Simulation summary

r2SCAN run on La3Pt4Ga2 (C2/m) (remark: metallic, and in good metals electrons carry most of the heat) finished: bulk over shear modulus = 6.19, longitudinal sound speed = 3.23 km/s, transverse sound speed = 1.18 km/s, mean sound speed = 1.34 km/s, Debye temperature = 142 K, minimum lattice thermal conductivity = 0.39 W/(m K)